First-principles data

| formula | space group | theory | result |
|---|---|---|---|
| W7Mo | P-4m2 | EAM (force field) | conventional cell volume (8 atoms) 132.9 Å³ |
| ZnCd3Ge2Si2O12 | P1 | MACE-MPA-0 (machine-learned potential) | cell volume V 198.3 Å³; number of formula units Z 1 |
| CuLiSe | F-43m | GGA-PBEsol | conventional cell volume (12 atoms) 190.8 Å³; volume per atom 15.90 Å³ |
| SbO(AsO4) | C2/c | r²SCAN | cell volume (28 atoms) 375.8 Å³ |
| ZrSe<sub>2</sub> (zirconium(IV) selenide) | P2<sub>1</sub>/c | PET-OMat-S (machine-learned potential) | unit cell volume 290.6 Å³; number of atoms in the cell 12; volume per atom 24.21 Å³ |
| RuOs<sub>3</sub>GeSn<sub>3</sub> | P1 | AM05 | cell volume V 131.1 Å³; number of formula units Z 1 |
| GeHfO<sub>3</sub> | Pm-3m | GGA-PBEsol | volume of the conventional unit cell 67.53 Å³; number of atoms in the cell 5 |
| Mg<sub>3</sub>NAs | Pnma | PET-OMat-S (machine-learned potential) | volume of the unit cell (Z = 4) 306.6 Å³; volume per atom 15.33 Å³ |
| Cr<sub>2</sub>U<sub>2</sub>C<sub>3</sub> | C2/m | r²SCAN | cell volume (14 atoms) 169.0 Å³; volume per atom 12.07 Å³ |
| Cd<sub>2</sub>SSe | Pmn2<sub>1</sub> | WC | unit cell volume 210.4 Å³; number of formula units Z 2; volume per atom 26.30 Å³ |
| CaZnO2 | R3m | r²SCAN | cell volume V (hexagonal axes, Z = 3) 174.4 Å³ |
| Ir<sub>4</sub>Pd<sub>4</sub>Si<sub>3</sub>Ge | I4mm | r²SCAN | volume of the unit cell (24 atoms) 365.8 Å³; volume per atom 15.24 Å³ |
| HP-SnPdLa | - | r²SCAN+rVV10 | cell volume V (9 atoms) 213.8 Å³ |
| AgCuGeS<sub>2</sub>Te | Cm | GGA-PBEsol | volume of the unit cell 266.6 Å³; number of atoms in the cell 12 |
| Sn<sub>4</sub>ZnPt<sub>2</sub> | R-3m | GGA-PBEsol | unit-cell volume (hexagonal axes, Z = 3) 450.7 Å³ |
| Cs<sub>6</sub>OSe<sub>2</sub> | P-3m1 | MACE-MPA-0 (machine-learned potential) | volume of the conventional unit cell 355.1 Å³; number of formula units Z 1; volume per atom 39.46 Å³ |
| In<sub>2</sub>Rh<sub>3</sub>Mg | P4/mmm | r²SCAN | unit cell volume 95.57 Å³; number of formula units Z 1 |
| Mg2Hf3ZrIn6 | I4mm | r²SCAN+D3(BJ)-ATM | unit cell volume (24 atoms) 516.4 Å³ |
| Fe<sub>5</sub>CrN<sub>2</sub> | C2 | GGA-PBE | cell volume V 162.2 Å³; number of formula units Z 2; volume per atom 10.14 Å³ |
| SnGeO3 | C2/m | PET-OMat-S+D3(BJ) (machine-learned potential) | volume of the conventional unit cell 270.4 Å³; number of formula units Z 4 |
| WC-type niobium mononitride | P-6m2 | PET-MAD-S 1.6 (machine-learned potential) | unit cell volume 21.92 Å³; number of atoms in the cell 2 |
| CoTi<sub>5</sub>Sb<sub>3</sub> | P6<sub>3</sub>/mcm | r²SCAN | volume of the conventional unit cell (Z = 2) 313.2 Å³; volume per atom 17.40 Å³ |
| VNa<sub>2</sub>LiSe<sub>4</sub> | I-42m | r²SCAN | unit cell volume (16 atoms) 406.7 Å³; volume per atom 25.42 Å³ |
| monoclinic Li2ZrO3 | C2/c | HSE | volume of the unit cell (24 atoms) 242.4 Å³ |